Simulation summary

[DFT (r2SCAN)] LiNbO3-type lithium tantalate, at 300 K: phonon thermal conductivity = 6.7 W/(m K), lattice thermal conductivity κ_pure of isotopically pure material = 6.7 W/(m K), κL at 100 nm grain size = 5.0 W/(m K), lattice thermal diffusivity αL = 2.2 mm²/s, CV = 2.98 MJ/(m³ K), specific-heat-weighted anharmonic phonon linewidth in percent of frequency = 2.6; vs experiment: thermal conductivity 4.4 W/(m K) (298 K)
[DFT (r2SCAN)] monoclinic GdO2 (No. 12), at 600 K: lattice thermal conductivity κL in the a direction = 6.1 W/(m K), lattice thermal conductivity κl in the b direction = 5.9 W/(m K), c-axis phonon thermal conductivity kph = 4.8 W/(m K)
[r2SCAN+rVV10] Ba2Te3 (P-1), at 300 K: phonon thermal conductivity = 1.2 W/(m K), lattice thermal conductivity κ_pure of isotopically pure material = 1.2 W/(m K), κL at 100 nm grain size = 0.91 W/(m K), lattice thermal diffusivity αL = 1.2 mm²/s, CV = 0.98 MJ/(m³ K), specific-heat-weighted anharmonic phonon linewidth in percent of frequency = 4.9
[r2SCAN+rVV10] rock-salt strontium selenide (No. 225), at 300 K: phonon thermal conductivity = 18 W/(m K), lattice thermal conductivity κ_pure of isotopically pure material = 19 W/(m K), κL at 100 nm grain size = 11 W/(m K), lattice thermal diffusivity αL = 13 mm²/s, CV = 1.32 MJ/(m³ K), specific-heat-weighted anharmonic phonon linewidth in percent of frequency = 0.66
[DFT (r2SCAN)] monoclinic Cu2Al2Se3S (No. 5), at 600 K: phonon thermal conductivity = 2.6 W/(m K), lattice thermal conductivity κ_pure of isotopically pure material = 2.6 W/(m K), κL at 100 nm grain size = 1.5 W/(m K), lattice thermal diffusivity αL = 1.3 mm²/s, CV = 1.95 MJ/(m³ K), specific-heat-weighted anharmonic phonon linewidth in percent of frequency = 5.9
[r2SCAN+U] Sr3Ni2O5 (Immm), at 300 K: lattice thermal conductivity κL in the a direction = 5.6 W/(m K), lattice thermal conductivity κl in the b direction = 9.6 W/(m K), c-axis phonon thermal conductivity kph = 6.0 W/(m K)
[r2SCAN+rVV10] tetragonal MgZnSn2As4 (No. 82), at 300 K: phonon thermal conductivity = 12 W/(m K), lattice thermal conductivity κ_pure of isotopically pure material = 13 W/(m K), κL at 100 nm grain size = 4.9 W/(m K), lattice thermal diffusivity αL = 8.3 mm²/s, CV = 1.49 MJ/(m³ K), specific-heat-weighted anharmonic phonon linewidth in percent of frequency = 0.81
[r2SCAN+rVV10] monoclinic cesium uranyl bromide (No. 14), at 300 K: phonon thermal conductivity = 0.30 W/(m K), lattice thermal conductivity κ_pure of isotopically pure material = 0.30 W/(m K), κL at 100 nm grain size = 0.28 W/(m K), lattice thermal diffusivity αL = 0.25 mm²/s, CV = 1.16 MJ/(m³ K)